1. Ag2 Rb1 Te2(001) (I4/mmm), slab: large: r²SCAN adsorption energy of COOH by r2SCAN -0.51 eV, adsorption energy of HCOO by r2SCAN -0.74 eV, adsorption energy of COOH less that of HCOO by r2SCAN 0.23 eV